At the B1WC level, SnSiN2 (Ima2) (at 5 GPa) shows a computed minimum direct band gap of 2.245 eV. According to r²SCAN+U+rVV10 shifted to the HSE06 gap, Br9 Ge2 Mn1 Rb3 (P-3m1) has a static refractive index n(0) of 2.20, a high-frequency dielectric constant of 4.85, a refractive index at 589 nm of 2.44, a long-wavelength birefringence of 0.001, an optical anisotropy Δn (589 nm) of 0.018 and a threshold energy for direct absorption of 1 per micrometer of 2.56 eV. According to SOGGA11-X, Ge2 Hf1 O8 Sn1 (C2/m) has a computed minimum direct band gap of 5.905 eV. At the PET-MAD-S 1.6 (machine-learned potential) level, Al1 Ir1 Li1 Nb1 (P-42m) shows a V/N of 14.7 Å³ per atom. At the r2SCAN level, Al3 C3 Y2 Zr4 (C2/c) shows a mean net atomic charge of Y from Bader analysis of 1.69 e, a mean net atomic charge of Zr from Bader analysis of 1.55 e, a mean net atomic charge of Al from Bader analysis of -1.05 e and a mean net atomic charge of C from Bader analysis of -2.15 e. According to r2SCAN, In2 O5 Ra2 (Ima2) has a valence-band separation Ev1 − Ev2 of 0.33 eV. According to r2SCAN, Ba3 Ni1 O4 (R-3c) has a largest local magnetic moment (spin contribution) of 1.304 Bohr magnetons. At the r2SCAN level, Co1 Ni6 Sn1 (P-6m2) shows an optical reflectivity R at 450 nm of 60 %, an optical reflectivity R at 550 nm of 67 %, an optical reflectivity R at 633 nm of 68 % and an optical reflectivity R at 650 nm of 68 %.